DFT results

Within r2SCAN, orthorhombic PTeZr (Immm) is found to have a Zr 4d projected DOS at the Fermi level (states/eV per Zr atom) of 0.085, a P 3p projected DOS at the Fermi level (states/eV per P atom) of 0.049, a Te 5s projected DOS at the Fermi level (states/eV per Te atom) of 0.001 and a Te 5p projected DOS at the Fermi level (states/eV per Te atom) of 0.087.
monoclinic AlCa$_{2}$Cu$_{2}$ (C2/c) was studied in r2SCAN, where its Ca 3d projected DOS at the Fermi level (states/eV per Ca atom) equals 0.54, its Cu 3d projected DOS at the Fermi level (states/eV per Cu atom) equals 0.13 and its Al 3p projected DOS at the Fermi level (states/eV per Al atom) equals 1.13.
monoclinic AgHg$_{2}$InSe$_{4}$ (Cm) was studied in r²SCAN+rVV10, where its Ag 4d projected DOS at the Fermi level (states/eV per Ag atom) equals 0.011, its Hg 5d projected DOS at the Fermi level (states/eV per Hg atom) equals 0.001, its In 5s projected DOS at the Fermi level (states/eV per In atom) equals 0.00, its In 5p projected DOS at the Fermi level (states/eV per In atom) equals 0.00 and its Se 4p projected DOS at the Fermi level (states/eV per Se atom) equals 0.010.
Within r2SCAN, monoclinic Ba$_{6}$In$_{3}$Zn (P2$_{1}$/m) is found to have a Ba 5d projected DOS at the Fermi level (states/eV per Ba atom) of 0.56, a Zn 3d projected DOS at the Fermi level (states/eV per Zn atom) of 0.004, an In 5s projected DOS at the Fermi level (states/eV per In atom) of 0.034 and an In 5p projected DOS at the Fermi level (states/eV per In atom) of 0.42.
Ta2S3 (P21/m) was studied in r2SCAN, where its Ta 5d projected DOS at the Fermi level (states/eV per Ta atom) equals 0.87 and its S 3p projected DOS at the Fermi level (states/eV per S atom) equals 0.14.
Within r2SCAN, Ba2ScPd3As4 (P-4m2) is found to have a Ba 5d projected DOS at the Fermi level (states/eV per Ba atom) of 0.16, a Sc 3d projected DOS at the Fermi level (states/eV per Sc atom) of 0.43, a Pd 4d projected DOS at the Fermi level (states/eV per Pd atom) of 0.33, an As 4s projected DOS at the Fermi level (states/eV per As atom) of 0.018 and an As 4p projected DOS at the Fermi level (states/eV per As atom) of 0.34.
Within r2SCAN, orthorhombic Au$_{2}$Bi$_{2}$Mg$_{5}$ (Cmce) is found to have an Au 5d projected DOS at the Fermi level (states/eV per Au atom) of 0.029, a Bi 6s projected DOS at the Fermi level (states/eV per Bi atom) of 0.015 and a Bi 6p projected DOS at the Fermi level (states/eV per Bi atom) of 0.53.
tetragonal MgPd$_{2}$Tb$_{2}$ (P4/mbm) was studied in r2SCAN, where its Tb 5d projected DOS at the Fermi level (states/eV per Tb atom) equals 1.16 and its Pd 4d projected DOS at the Fermi level (states/eV per Pd atom) equals 0.12.
Within r2SCAN, orthorhombic Au$_{2}$La$_{3}$Ru (Cmmm) is found to have a La 5d projected DOS at the Fermi level (states/eV per La atom) of 0.70, a La 4f projected DOS at the Fermi level (states/eV per La atom) of 0.094, a Ru 4d projected DOS at the Fermi level (states/eV per Ru atom) of 0.48 and an Au 5d projected DOS at the Fermi level (states/eV per Au atom) of 0.077.
cubic AlMnO$_{6}$Sr$_{2}$ (Fm-3m) was studied in r²SCAN+U, where its Sr 4d projected DOS at the Fermi level (states/eV per Sr atom) equals 0.029, its Mn 3d projected DOS at the Fermi level (states/eV per Mn atom) equals 0.012, its Al 3p projected DOS at the Fermi level (states/eV per Al atom) equals 0.008 and its O 2p projected DOS at the Fermi level (states/eV per O atom) equals 0.38.
Within r2SCAN, orthorhombic AlCu$_{6}$In (Pmm2) is found to have a Cu 3d projected DOS at the Fermi level (states/eV per Cu atom) of 0.10, an In 5s projected DOS at the Fermi level (states/eV per In atom) of 0.10, an In 5p projected DOS at the Fermi level (states/eV per In atom) of 0.45 and an Al 3p projected DOS at the Fermi level (states/eV per Al atom) of 0.47.
orthorhombic CuSc$_{3}$Zn (Cmcm) was studied in r2SCAN, where its Sc 3d projected DOS at the Fermi level (states/eV per Sc atom) equals 0.77, its Cu 3d projected DOS at the Fermi level (states/eV per Cu atom) equals 0.11 and its Zn 3d projected DOS at the Fermi level (states/eV per Zn atom) equals 0.011.
Within r2SCAN, CaIrIn4 (Pmma) is found to have a Ca 3d projected DOS at the Fermi level (states/eV per Ca atom) of 0.17, an Ir 5d projected DOS at the Fermi level (states/eV per Ir atom) of 0.21, an In 5s projected DOS at the Fermi level (states/eV per In atom) of 0.025 and an In 5p projected DOS at the Fermi level (states/eV per In atom) of 0.18.
orthorhombic Nb$_{6}$TaV (Cmmm) was studied in r2SCAN, where its Ta 5d projected DOS at the Fermi level (states/eV per Ta atom) equals 1.18, its Nb 4d projected DOS at the Fermi level (states/eV per Nb atom) equals 1.02 and its V 3d projected DOS at the Fermi level (states/eV per V atom) equals 1.06.
Within r2SCAN, CaIn2Ga4 (Cmcm) is found to have a Ca 3d projected DOS at the Fermi level (states/eV per Ca atom) of 0.41, an In 5s projected DOS at the Fermi level (states/eV per In atom) of 0.055, an In 5p projected DOS at the Fermi level (states/eV per In atom) of 0.20, a Ga 4s projected DOS at the Fermi level (states/eV per Ga atom) of 0.043 and a Ga 4p projected DOS at the Fermi level (states/eV per Ga atom) of 0.19.
Hf4PtGe (P4/mcc) was studied in r2SCAN, where its Hf 5d projected DOS at the Fermi level (states/eV per Hf atom) equals 1.01, its Pt 5d projected DOS at the Fermi level (states/eV per Pt atom) equals 0.15, its Ge 4s projected DOS at the Fermi level (states/eV per Ge atom) equals 0.036 and its Ge 4p projected DOS at the Fermi level (states/eV per Ge atom) equals 0.16.
Within r2SCAN, cubic IrTa$_{7}$ (Pm-3) is found to have a Ta 5d projected DOS at the Fermi level (states/eV per Ta atom) of 0.84 and an Ir 5d projected DOS at the Fermi level (states/eV per Ir atom) of 0.31.
Within r²SCAN+rVV10, telluronevskite (Bi$_{3}$Se$_{2}$Te) is found to have a Bi 6s projected DOS at the Fermi level (states/eV per Bi atom) of 0.002, a Bi 6p projected DOS at the Fermi level (states/eV per Bi atom) of 0.039, a Te 5s projected DOS at the Fermi level (states/eV per Te atom) of 0.005, a Te 5p projected DOS at the Fermi level (states/eV per Te atom) of 0.007 and a Se 4p projected DOS at the Fermi level (states/eV per Se atom) of 0.005.
Within r²SCAN+rVV10, orthorhombic As$_{4}$La$_{6}$P (Cmcm) is found to have a La 5d projected DOS at the Fermi level (states/eV per La atom) of 0.61, a La 4f projected DOS at the Fermi level (states/eV per La atom) of 0.060, an As 4s projected DOS at the Fermi level (states/eV per As atom) of 0.003, an As 4p projected DOS at the Fermi level (states/eV per As atom) of 0.058 and a P 3p projected DOS at the Fermi level (states/eV per P atom) of 0.061.
tetragonal Ge$_{3}$Ir$_{4}$La$_{2}$Zn (P-4m2) was studied in r2SCAN, where its La 5d projected DOS at the Fermi level (states/eV per La atom) equals 0.83, its La 4f projected DOS at the Fermi level (states/eV per La atom) equals 0.11, its Ir 5d projected DOS at the Fermi level (states/eV per Ir atom) equals 0.48, its Zn 3d projected DOS at the Fermi level (states/eV per Zn atom) equals 0.019, its Ge 4s projected DOS at the Fermi level (states/eV per Ge atom) equals 0.048 and its Ge 4p projected DOS at the Fermi level (states/eV per Ge atom) equals 0.49.
Within r2SCAN, TaNb4Sb4 (I4/m) is found to have a Ta 5d projected DOS at the Fermi level (states/eV per Ta atom) of 0.35, a Nb 4d projected DOS at the Fermi level (states/eV per Nb atom) of 0.71, a Sb 5s projected DOS at the Fermi level (states/eV per Sb atom) of 0.014 and a Sb 5p projected DOS at the Fermi level (states/eV per Sb atom) of 0.11.
Within r2SCAN, tetragonal Ru$_{5}$ScV$_{4}$ (P4/mmm) is found to have a Sc 3d projected DOS at the Fermi level (states/eV per Sc atom) of 0.22, a V 3d projected DOS at the Fermi level (states/eV per V atom) of 1.47 and a Ru 4d projected DOS at the Fermi level (states/eV per Ru atom) of 0.50.
Within r²SCAN+rVV10, La2BiTe (R-3m) is found to have a La 5d projected DOS at the Fermi level (states/eV per La atom) of 0.66, a La 4f projected DOS at the Fermi level (states/eV per La atom) of 0.14, a Bi 6s projected DOS at the Fermi level (states/eV per Bi atom) of 0.002, a Bi 6p projected DOS at the Fermi level (states/eV per Bi atom) of 0.090, a Te 5s projected DOS at the Fermi level (states/eV per Te atom) of 0.004 and a Te 5p projected DOS at the Fermi level (states/eV per Te atom) of 0.057.
Within r2SCAN, orthorhombic C$_{2}$Cr$_{3}$Fe$_{3}$Ta$_{6}$ (Imm2) is found to have a Ta 5d projected DOS at the Fermi level (states/eV per Ta atom) of 0.36, a Cr 3d projected DOS at the Fermi level (states/eV per Cr atom) of 0.56, a Fe 3d projected DOS at the Fermi level (states/eV per Fe atom) of 0.27 and a C 2p projected DOS at the Fermi level (states/eV per C atom) of 0.048.